Calculated properties

At the r2SCAN+rVV10 level, WMo3Se2S6 [No. 187] (at 300 K) shows a lattice thermal conductivity along the a axis of 100 W/(m K), a b-axis lattice thermal conductivity of 100 W/(m K) and a lattice thermal conductivity along the c axis of 1.4 W/(m K).
According to r2SCAN+rVV10, Cu2BeSiTe4 [I-42m] (at 300 K) has a κph of 15 W/(m K), a lattice contribution to thermal conductivity in the isotopically pure limit of 15 W/(m K), a lattice thermal conductivity κL for 100 nm grains of 6.1 W/(m K), a lattice contribution to the thermal diffusivity of 9.6 mm²/s, an isochoric heat capacity Cv of 1.54 MJ/(m³ K) and an anharmonic linewidth/frequency (heat-capacity-weighted, %) of 0.86.
At the r²SCAN level, NaLi2PO4 [Pnma] (at 600 K) shows a lattice thermal conductivity along the a axis of 1.9 W/(m K), a b-axis lattice thermal conductivity of 3.3 W/(m K) and a lattice thermal conductivity along the c axis of 2.2 W/(m K).
At the r²SCAN level, Ba3ZnSb2O9 [No. 164] (at 300 K) shows a lattice thermal conductivity along the a axis of 4.1 W/(m K), a b-axis lattice thermal conductivity of 4.1 W/(m K) and a lattice thermal conductivity along the c axis of 3.5 W/(m K).
At the r²SCAN level, Bi2CuO4 [I4cm] (at 600 K) shows a lattice thermal conductivity along the a axis of 2.7 W/(m K), a b-axis lattice thermal conductivity of 2.7 W/(m K) and a lattice thermal conductivity along the c axis of 3.2 W/(m K).
At the r2SCAN+rVV10 level, KGdGeS4 [No. 4] (at 300 K) shows a κph of 1.1 W/(m K), a lattice contribution to thermal conductivity in the isotopically pure limit of 1.1 W/(m K), a lattice thermal conductivity κL for 100 nm grains of 0.86 W/(m K), a lattice contribution to the thermal diffusivity of 0.72 mm²/s, an isochoric heat capacity Cv of 1.51 MJ/(m³ K) and an anharmonic linewidth/frequency (heat-capacity-weighted, %) of 3.0.
According to r²SCAN, SrZr(PO4)2 [No. 2] (at 300 K) has a lattice thermal conductivity along the a axis of 2.2 W/(m K), a b-axis lattice thermal conductivity of 1.7 W/(m K) and a lattice thermal conductivity along the c axis of 1.6 W/(m K).
According to r²SCAN, clinopyroxene CaMgGe2O6 (at 600 K) has a κph of 3.1 W/(m K), a lattice contribution to thermal conductivity in the isotopically pure limit of 3.1 W/(m K), a lattice thermal conductivity κL for 100 nm grains of 2.6 W/(m K), a lattice contribution to the thermal diffusivity of 0.97 mm²/s, an isochoric heat capacity Cv of 3.18 MJ/(m³ K) and an anharmonic linewidth/frequency (heat-capacity-weighted, %) of 3.8.